Computed values

With r²SCAN, we obtain for CrCo7 (space group Fm-3m) an energy above the convex hull of 128 meV per atom, an energy of cohesion of 4.44 eV per atom, an electronic DOS g(EF) of 0.94 per eV per atom, an unrenormalized Sommerfeld coefficient γ0 of 17.76 mJ/(mol K²) and a mass density of 8.70 g/cm3. Calculations on orthorhombic Lu₅Re₂C₇ (space group Cmmm, no. 65) with r²SCAN yield an energy above the convex hull of 0.0 meV per atom, an energy of cohesion of 6.98 eV per atom, an electronic DOS g(EF) of 0.19 per eV per atom, an unrenormalized Sommerfeld coefficient γ0 of 6.4 mJ/(mol K²), a mass density of 11.89 g/cm3 and a SOC-corrected formation energy of -0.541 eV per atom. With r²SCAN, we obtain for tetragonal MgIr₄Si₆ (space group I4̄2m, no. 121) an energy above the convex hull of 74 meV per atom, an energy of cohesion of 5.91 eV per atom, an electronic DOS g(EF) of 0.11 per eV per atom, an unrenormalized Sommerfeld coefficient γ0 of 3.0 mJ/(mol K²), a mass density of 9.11 g/cm3 and a SOC-corrected formation energy of -0.602 eV per atom. With r²SCAN, we obtain for La8RhAl2 (space group Immm) an energy above the convex hull of 50 meV per atom, an energy of cohesion of 4.32 eV per atom, an electronic DOS g(EF) of 0.98 per eV per atom, an unrenormalized Sommerfeld coefficient γ0 of 25.4 mJ/(mol K²) and a mass density of 6.38 g/cm3. Calculations on In3Sn4Bi (space group Pmn21) with r²SCAN yield an energy above the convex hull of 108 meV per atom, an energy of cohesion of 2.73 eV per atom, an electronic DOS g(EF) of 0.46 per eV per atom, an unrenormalized Sommerfeld coefficient γ0 of 8.72 mJ/(mol K²), a mass density of 7.46 g/cm3 and a SOC-corrected formation energy of 0.090 eV per atom. With r²SCAN, we obtain for MgAg5 (space group Amm2) an energy above the convex hull of 28 meV per atom, an energy of cohesion of 2.74 eV per atom, an electronic DOS g(EF) of 0.28 per eV per atom, an unrenormalized Sommerfeld coefficient γ0 of 3.96 mJ/(mol K²) and a mass density of 8.92 g/cm3. Calculations on tetragonal K₂RhBr₂Cl₄ (space group I4/mmm, no. 139) with r2SCAN+rVV10 yield an energy above the convex hull of 35 meV per atom, an energy of cohesion of 3.13 eV per atom, an electronic DOS g(EF) of 0.53 per eV per atom, an unrenormalized Sommerfeld coefficient γ0 of 11.16 mJ/(mol K²) and a mass density of 3.44 g/cm3. With r²SCAN, we obtain for tetragonal TaV₂Fe₃ (space group P4/mmm, no. 123) an energy above the convex hull of 94 meV per atom, an energy of cohesion of 5.26 eV per atom, an electronic DOS g(EF) of 0.68 per eV per atom, an unrenormalized Sommerfeld coefficient γ0 of 9.66 mJ/(mol K²), a mass density of 9.44 g/cm3 and a SOC-corrected formation energy of -0.044 eV per atom. With r²SCAN, we obtain for tetragonal Ti₃Ni₁₂Si (space group P4/mmm, no. 123) an energy above the convex hull of 6 meV per atom, an energy of cohesion of 5.11 eV per atom, an electronic DOS g(EF) of 0.11 per eV per atom, an unrenormalized Sommerfeld coefficient γ0 of 4.2 mJ/(mol K²) and a mass density of 8.17 g/cm3. Calculations on LaCe2Cu4Si4 (space group Immm) with r²SCAN yield an energy above the convex hull of 0.0 meV per atom, an energy of cohesion of 4.83 eV per atom, an electronic DOS g(EF) of 0.62 per eV per atom, an unrenormalized Sommerfeld coefficient γ0 of 16.1 mJ/(mol K²) and a mass density of 6.29 g/cm3. Calculations on orthorhombic Sr₂InN (space group Cmcm, no. 63) with r2SCAN+rVV10 yield an energy above the convex hull of 20 meV per atom, an energy of cohesion of 3.52 eV per atom, an electronic DOS g(EF) of 0.37 per eV per atom, an unrenormalized Sommerfeld coefficient γ0 of 3.44 mJ/(mol K²) and a mass density of 4.92 g/cm3. With r²SCAN, we obtain for tetragonal CaNi₂AsP (space group I4mm, no. 107) an energy above the convex hull of 29 meV per atom, an energy of cohesion of 4.35 eV per atom, an electronic DOS g(EF) of 0.44 per eV per atom, an unrenormalized Sommerfeld coefficient γ0 of 5.15 mJ/(mol K²) and a mass density of 5.76 g/cm3. With r2SCAN+rVV10, we obtain for K2Cu2CrTe4 (space group C2/m) an energy above the convex hull of 5 meV per atom, an energy of cohesion of 3.28 eV per atom, an electronic DOS g(EF) of 0.27 per eV per atom, an unrenormalized Sommerfeld coefficient γ0 of 5.76 mJ/(mol K²), a mass density of 5.32 g/cm3 and a SOC-corrected formation energy of -0.625 eV per atom. Measurements on HfP2 (Pnma) find a density of 8.165 g/cm³ (X-ray). Calculations on tetragonal HfP₂ (hafnium diphosphide) (space group P4/nmm, no. 129) with r²SCAN yield an energy above the convex hull of 39 meV per atom, an energy of cohesion of 5.36 eV per atom, an electronic DOS g(EF) of 0.33 per eV per atom, an unrenormalized Sommerfeld coefficient γ0 of 2.37 mJ/(mol K²), a mass density of 8.09 g/cm3 and a SOC-corrected formation energy of -0.976 eV per atom. With r²SCAN, we obtain for CaAgIn5 (space group P4/mmm) an energy above the convex hull of 26 meV per atom, an energy of cohesion of 2.68 eV per atom, an electronic DOS g(EF) of 0.45 per eV per atom, an unrenormalized Sommerfeld coefficient γ0 of 7.35 mJ/(mol K²) and a mass density of 6.84 g/cm3.